DFT results

| Formula | Symmetry | Theory | Result |
|---|---|---|---|
| TlCr₃S₅ | C2/m | DFT (r2SCAN) | unit cell volume 691.2 Å³; number of atoms in the cell 36 |
| Ag4Al7 | C2/m | EAM (force field) | unit cell volume (22 atoms) 366.6 Å³ |
| BaBi2 | C2/m | DFT-PBEsol | cell volume V (12 atoms) 456.2 Å³ |
| Mn₂Pd₅Zn | Pbam | DFT (r2SCAN) | cell volume 234.2 Å³; number of formula units Z 2 |
| TiO₃ | Cmcm | rVV10 | volume of the unit cell 169.2 Å³; number of atoms in the cell 16 |
| Y₃LuO₆ | R3 | DFT-PBE | conventional cell volume (hexagonal axes, 30 atoms) 433.7 Å³ |
| Si₂Bi₂Se | P2₁/m | r²SCAN+rVV10 | unit cell volume (Z = 2) 279.1 Å³ |
| Ho7FeI12 | R-3 | r²SCAN+rVV10 | unit cell volume (hexagonal axes) 2138 Å³; number of formula units Z 3 |
| SnSe₂ | Pbca | DFT-PBEsol | unit-cell volume 339.5 Å³; number of atoms in the cell 12 |
| Fe₃Co₂Ni | Cmmm | DFT-PBE | volume of the conventional unit cell (Z = 2) 137.7 Å³ |
| Cr4Mg | I4/m | DFT (r2SCAN) | conventional cell volume 124.8 Å³; number of atoms in the cell 10 |
| AgZnInSe3 | C2221 | r²SCAN+rVV10 | volume of the conventional unit cell 617.8 Å³; number of atoms in the cell 24; volume per atom 25.74 Å³ |